First-principles data

r²SCAN+rVV10 with HSE06 band edges predicts that cubic Ar(111)/rhombohedral AlF3(0001) has a valence band offset ΔEv (positive if lower in AlF3) of 2.45 eV and a conduction band offset ΔEc (positive if lower in AlF3) of 2.12 eV.
r²SCAN+rVV10 predicts that C14H16O3 (P21/m) (remark: elastically unstable) has a stiffness matrix element C44 of 1.1 GPa, a stiffness matrix element C55 of 6.8 GPa, a stiffness matrix element C66 of 2.0 GPa, a stiffness matrix element C15 of -1.9 GPa, a stiffness matrix element C25 of 0.4 GPa and a stiffness matrix element C35 of -7.9 GPa.
r²SCAN+rVV10 predicts that TiFeSi (P-62m) has a bulk modulus B0 of 163 GPa.
r2SCAN predicts that ordered Sr0.5Ca1.5CuO3 (Cm) has a stiffness matrix element C11 of 244 GPa, a stiffness matrix element C12 of 108 GPa, a stiffness matrix element C13 of 61.9 GPa, a stiffness matrix element C22 of 259 GPa, a stiffness matrix element C23 of 48.5 GPa and a stiffness matrix element C33 of 179 GPa.
r2SCAN gives MgTi2Ga2 (P4/mbm) a ΔHf of -0.36 eV per atom.
r²SCAN+rVV10 predicts that tetragonal ZrSiS(001) grown on tetragonal Sr3Ti2O7(001) has a minimum distance across the interface d_min of 3.12 Å and an interface dipole barrier of 0.79 eV.
r2SCAN gives BaCa2F7 (C2/m) a stiffness matrix element C46 of -1.6 GPa.
r²SCAN, with a whole hole gives RuOCl2 (Immm) (element: O, hole: whole) an energy of the first inflection in the oxygen K-edge XANES in the full core-hole (FCH) approximation of 529.3 eV, a position of the first O K-edge XANES peak (full core hole) of 529.7 eV, a cross-section σ at the first oxygen K-edge NEXAFS peak with a full 1s hole of 1.458 Mb and an energy of the strongest O K-edge peak (full core hole) of 529.7 eV.